DFT results

According to r2SCAN+rVV10, Si–Al–O–N glass (33.8 at.% Si, 6.4 at.% Al, 24.5 at.% O and 35.2 at.% N) (remark: a learned potential made the glass) has an optical relative permittivity ε_opt of 3.38 and a total static dielectric constant of 7.29.
At the r2SCAN+rVV10 level, Ti29.3Zr4O66.7 glass (remark: a learned potential made the glass) shows an optical relative permittivity ε_opt of 5.53 and a total static dielectric constant of 31.4.
According to r2SCAN+rVV10, Ta12.1Si9.6Zr7Y3.2O68.2 glass (remark: a learned potential made the glass) has an optical relative permittivity ε_opt of 3.67 and a total static dielectric constant of 13.8.
According to r2SCAN+rVV10, GaAsSe glass (atomic ratio Ga:As:Se = 19:36:45) (remark: a learned potential made the glass) has an optical relative permittivity ε_opt of 8.81 and a total static dielectric constant of 13.6.